Within HSE06+D3, P4O3 (Pnma) is found to have an ω_max(Γ) in HSE06 without LO-TO splitting of 844 1/cm, a HSE06 IR intensity ratio I_max/ΣI of 26 %, a HSE06 IIR of the most intense line of 363 km/mol per formula unit, a volume-normalized sum of all IR mode intensities calculated with HSE06 of 11.40 km/mol per Å³ and a ν (strongest IR line, HSE06) of 836 1/cm.